First-principles data

At the PBEsol on HSE06 bands + spin-orbit coupling level, trigonal CsRbZn₂P₂ in P-3m1, trigonal shows an electron mobility at 300 K (mean over directions) of 101.5 cm²/(V s), an electron mobility at 300 K (in the basal plane) of 118.3 cm²/(V s), an electron mobility at 300 K (along c) of 67.71 cm²/(V s), a hole mobility at 300 K (mean over directions) of 44.82 cm²/(V s), a hole mobility at 300 K (in the basal plane) of 65.51 cm²/(V s) and a hole mobility at 300 K (along c) of 3.457 cm²/(V s).